Computed values

HSE06 gives I1 O8 Rb1 S2 [No. 12] a theoretical E<sub>g</sub> (direct) of 4.19 eV, a theoretical E<sub>g</sub>^SOC of 4.11 eV and a theoretical minimum direct band gap with spin-orbit coupling of 4.20 eV.